{"compound": "Sr2AuZn2", "space_group": "#38", "method": "r²SCAN", "intraband plasma frequency [eV]": 4.63, "√⟨v_F²⟩ [×10⁵ m/s]": 5.66, "ρ0λ product [×10⁻¹⁶ Ω m²]": 14.4, "min. plasma freq. [eV]": 4.46, "maximum Drude plasma frequency [eV]": 4.82, "best-axis ρλ [×10⁻¹⁶ Ω m²]": 14.1}
{"compound": "La2Ru5Ga9", "space_group": "#139", "method": "r²SCAN", "intraband plasma frequency [eV]": 2.28, "√⟨v_F²⟩ [×10⁵ m/s]": 3.57, "ρ0λ product [×10⁻¹⁶ Ω m²]": 37.2, "min. plasma freq. [eV]": 2.03, "maximum Drude plasma frequency [eV]": 2.40, "best-axis ρλ [×10⁻¹⁶ Ω m²]": 32.9}